When a two-dimensional structure of zinc iodide is calculated with HSE06@PBE, the calculated smallest direct gap is 3.258 eV.
When Pb₁₁AuSn₄Te₁₆ (Cm, no. 8) (no spin) is calculated with HSEsol, the calculated band gap is 0.00 eV.
We ran SevenNet-l3i5 (machine-learned potential) on Ga₄PAsSb₂ (R3m, no. 160) (at 6 GPa) and found that its volume is 23.5 Å³ per atom.
When Sr2HoReO6 (Fm-3m) is calculated with r2SCAN, the interband ε2 (3 eV) is 0.01 and the interband ε2 (5 eV) is 4.9.